With GFN1-xTB (tight binding), we obtain for ordered Sn0.5Si1.5GeC (P3m1) a unit-cell volume of 127.3 Å³ and a number of atoms in the cell of 8.
Calculations on Pb2Zn4S5Se (R3m) with r2SCAN+rVV10 yield a unit-cell volume (hexagonal axes) of 863.8 Å³ and a number of formula units Z of 3.
Calculations on CuNbTe2 (P63mc) with r2SCAN+rVV10 yield a unit-cell volume (Z = 2) of 183.4 Å³.
With mBEEF, we obtain for Rb2LiYBr6 elpasolite (Fm-3m) a unit-cell volume (Z = 4) of 1343 Å³.
With PBE+D3(BJ), we obtain for ordered InSe0.5S0.5 (P21/m) a unit-cell volume of 196.7 Å³ and a number of atoms in the cell of 8.
Calculations on CaAg3Ga2 (Cmmm) with HSEsol+SOC yield a unit-cell volume (Z = 2) of 229.2 Å³.
With PET-OMat-S (machine-learned potential), we obtain for zircon (ZrSiO4) a unit-cell volume of 268.7 Å³ and a number of atoms in the cell of 24.
With PET-MAD-S 1.6 (machine-learned potential), we obtain for SnGe4STe4 (R3m) a unit-cell volume (hexagonal axes) of 827.5 Å³, a number of formula units Z of 3 and a volume per atom of 27.58 Å³.
Calculations on Ir2CuPt (Fm-3m) with DFT-PBEsol yield a unit-cell volume of 222.2 Å³ and a number of formula units Z of 4.
With DFT (r2SCAN), we obtain for Na26YNb7O32 (P1) a unit-cell volume of 814.4 Å³, a number of formula units Z of 1 and a volume per atom of 12.34 Å³.
Calculations on ordered Ge0.25Si0.75 (P-4m2) with DFT-PBE yield a unit-cell volume (4 atoms) of 85.10 Å³ and a volume per atom of 21.28 Å³.
With DFT-PBEsol, we obtain for Ta2N (P-31m) a unit-cell volume (Z = 3) of 118.1 Å³ and a volume per atom of 13.12 Å³.
Calculations on TaSi2CGe2 (P3m1) with DFT (r2SCAN) yield a unit-cell volume of 100.9 Å³, a number of formula units Z of 1 and a volume per atom of 16.82 Å³.
With PBE+U, we obtain for MnSn9O20 (C2/m) a unit-cell volume of 739.2 Å³, a number of atoms in the cell of 60 and a volume per atom of 12.32 Å³.
With PET-OMat-S (machine-learned potential), we obtain for Bi (Im-3m) a unit-cell volume of 65.09 Å³ and a number of atoms in the cell of 2.
Calculations on cubic ZrOS with r2SCAN+rVV10 yield a unit-cell volume of 185.8 Å³, a number of atoms in the cell of 12 and a volume per atom of 15.48 Å³.
Calculations on RbCsO (F-43m) with DFT (LDA) yield a unit-cell volume (12 atoms) of 307.0 Å³.
With r2SCAN+rVV10, we obtain for PbPtTe (P213) a unit-cell volume of 292.1 Å³ and a number of formula units Z of 4.
With DFT-PBEsol, we obtain for LaVO2S (P4/mmm) a unit-cell volume (Z = 1) of 70.60 Å³.
With DFT-PBEsol, we obtain for Pb6Se5Te (C2/m) a unit-cell volume of 702.1 Å³ and a number of atoms in the cell of 24.
Calculations on Ag3IrI2F6 (C2/m) with DFT (r2SCAN) yield a unit-cell volume (24 atoms) of 477.8 Å³ and a volume per atom of 19.91 Å³.
With MEAM (force field), we obtain for Mn3FeNi2 (P4/mmm) a unit-cell volume of 70.82 Å³ and a number of atoms in the cell of 6.
With DFT (r2SCAN), we obtain for Sc4As3S (Cmmm) a unit-cell volume of 317.3 Å³, a number of atoms in the cell of 16 and a volume per atom of 19.83 Å³.
Calculations on CeSe4Br6 (P-1) with r2SCAN+rVV10 yield a unit-cell volume of 353.4 Å³ and a number of atoms in the cell of 11.